Calculated properties

Q: What does r²SCAN+rVV10 with HSE06 band edges give for R-3m NaScO2(0001) on Fd-3m Si(110), fit 3?
A: The valence band offset Ev(film) − Ev(substrate) is -0.417 eV and the conduction band offset Ec(film) − Ec(substrate) is 4.25 eV.

Task: estimate the r²SCAN+rVV10 result for the (010) surface of Ba2InAlSe5 (Cmc2_1, No. 36) (terminated by Se over Se and Al, from the bulk band edges).
Answer: valence band maximum below the vacuum level 6.03 eV

Q: What does DFT-r2SCAN give for Pd5AgP (P4/mmm, No. 123)?
A: The highest phonon energy ħω_max is 40 meV.

Task: estimate the DFT-r2SCAN result for the (100) surface of LaAgTiO4 (P4/nmm) (ending in LaAgTiO4 over LaAgTiO4).
Answer: surface energy γ 0.94 J/m2

Task: estimate the DFT-r2SCAN result for LaMg5Pt2 (Immm, No. 71).
Answer: average Bader charge of La 1.53 e, average Bader charge of Mg 1.23 e and average Bader charge of Pt -3.85 e

Q: What does r²SCAN with HSE06 band edges give for a F substitutional on O (F_O) in Lu4Zr3O12 (P1, No. 1) (Wyckoff site 1a, x = 0.07, y = 0.6, z = 0.9)?
A: The donor level (+1/0) above Ev is 4.62 eV and the donor level (+1/0) below Ec is 1.33 eV.

Q: What does r²SCAN with HSE06 band edges give for an Al substitutional on Ge (Al_Ge) in orthorhombic magnesium germanium nitride (Pna2_1, No. 33) (remark: further charges may be stable)?
A: The acceptor level (0/-1) above Ev is 0.93 eV and the acceptor level (0/-1) below Ec is 3.21 eV.

Task: estimate the DFT-r2SCAN result for TbBi2O4I (P4/mmm, No. 123).
Answer: EFG tensor eigenvalue Vzz for Bi -20.4 ×10²¹ V/m², EFG asymmetry (Bi) 0.00, size of the Bi NMR quadrupolar coupling CQ 208 MHz, highest ν_NQR(Bi) 34.6 MHz, EFG tensor eigenvalue Vzz for O 6.73 ×10²¹ V/m² and EFG asymmetry (O) 0.81

Task: estimate the DFT-r2SCAN result for Sr2Pt3Ge (R-3m).
Answer: bulk resistivity times mean free path along the axis where the product is largest 17.0 ×10⁻¹⁶ Ω m²

Task: estimate the r²SCAN+rVV10 with HSE06 band edges result for a Se monovacancy (V_Se) in Ag2InAlSe4 (I-4, No. 82).
Answer: unpaired electron count at charge +2 0.00, unpaired electron count at charge 0 0.00 and unpaired electron count at charge -1 1

Task: estimate the DFT-r2SCAN result for Bi14MoO24 (P1).
Answer: occupation n_2p per O atom 5.0 and O 2p-band center vs. VBM (occupied states) -2.35 eV

Task: estimate the DFT-r2SCAN result for the (100) surface of gadolinium dihydride (Fm-3m, No. 225) (terminated by Gd over 2 H).
Answer: work function φ 3.82 eV

Task: estimate the DFT-r2SCAN result for X1-lanthanum oxyorthosilicate.
Answer: compression modulus 101 GPa

Q: What does r²SCAN+rVV10 shifted to the HSE06 gap give for Cs3RbCu2As2 (Pm, No. 6)?
A: The static refractive index n(0) is 2.52, the optical permittivity ε_opt is 6.37, the refractive index at 589 nm is 3.05, the optical birefringence (λ → ∞) is 0.273, the 589 nm birefringence is 0.794 and the direct optical absorption onset E_onset at 1 μm⁻¹ is 1.75 eV.

Q: What does DFT-r2SCAN give for CdGa4P4S (R3m) (at 600 K)?
A: The force from third-order IFCs as % of that from second-order IFCs at classical thermal displacements is 22, the percentage of the inverse lifetime of heat-carrying phonons due to four-phonon collisions is 26 and the tunnelling contribution as a percentage of thermal conductivity is 1.

Task: estimate the G0W0@r²SCAN result for Rb5TbO4 (Pmmn, No. 59) (remark: 4f levels left out).
Answer: calculated minimum direct gap minus fundamental gap from G0W0, excluding exciton binding 0.00 eV